Cr5Fe3 [Cmmm] by LDA (remark: other calculations of this phase find no net moment) → total spin moment 6.52 μB/formula unit
SrAl4O7 [C2/c, no. 15] by HSE06 → total magnetic moment 0.00 μB per formula unit
Tm2GeI2 [R-3m, no. 166] by r²SCAN+rVV10 (remark: 4f moments left out) → net moment 0.00 μB/formula unit
Mo3Al6Si4 [P63/mmc, no. 194] by r2SCAN → magnetic moment 0.00 μB per formula unit
VMo2S5Se [P3m1] by r²SCAN+D3(BJ) (remark: another spin order may be lower) → net moment 0.93 μB/formula unit
Ti3Hg2B4 [Immm, no. 71] by r2SCAN → net magnetic moment 0.00 μB/formula unit
CuIn2Al2F15 [P21/c] by r²SCAN+rVV10 → magnetic moment 0.00 μB/formula unit
InAsTe3 [R3m, no. 160] by r2SCAN → net magnetic moment 0.00 μB/formula unit